Compound, Space group, System, Theory, Work function [eV], lab value
(10-1) monoclinic thorium dicarbide surface, -, -, r2SCAN meta-GGA, 2.25, ThC2 (C2/c): work function = 3.5 eV (thermionic)
(210) orthorhombic TaNiP2 surface, Pnma, spin polarisation off, r2SCAN meta-GGA, 4.61, -
(111) cubic MgZrPt2 surface, Fm-3m, terminated by a half layer of Mg over Pt, r2SCAN meta-GGA, 3.96, -
(111) orthorhombic MnNiAs surface, Pnma, -, r2SCAN meta-GGA, 4.49, -
Al2AsSb, R-3m, "(010) surface, 7.6 Å film", r2SCAN meta-GGA, 4.78, -
orthorhombic TaB (tantalum monoboride), Pnma, (211) face, r2SCAN meta-GGA, 3.95, TaB (Cmcm): work function = 2.89 eV
Zr5AlSn3, P63/mcm, (10-10) surface, r2SCAN meta-GGA, 4.28, -
(101) tetragonal Nb6MoMn surface, I4/mmm, terminated by a half layer of Nb over Mn, r2SCAN meta-GGA, 3.94, -
InSb2Te4, -, two-dimensional crystal, r2SCAN+D3(BJ), 4.62, -
(10-17) rhombohedral Y4Se2S surface, R-3m, terminated by Y2Se over S, r2SCAN+rVV10, 2.90, -
(111) cubic Ag2HfIn surface, Fm-3m, -, r2SCAN meta-GGA, 4.53, -
monoclinic ordered Ga2S1.5Te1.5, Cm, "two-dimensional crystal, 1L nanosheet", r2SCAN+D3(BJ), 4.97, -